PBEsol+DMFT gives NbS2 (space group R-3m) (-1.2% biaxial strain in the (0001) plane) a maximum long-time d-shell magnetic moment in the paramagnetic phase of 0.138 μB, a largest instantaneous d-shell moment m_inst of 1.675 μB and a ratio of the quasiparticle effective mass to the band mass of 1.105.